DFT-PBEsol gives monoclinic AlAs2Ga4InSb4 (C2, No. 5) a unit cell volume (Z = 2) of 660.4 Å³ and a volume per atom of 27.52 Å³.
r2SCAN+rVV10 gives rhombohedral SeTeZn2 (R3m, No. 160) a cell volume (hexagonal axes) of 303.0 Å³ and a number of atoms in the cell of 12.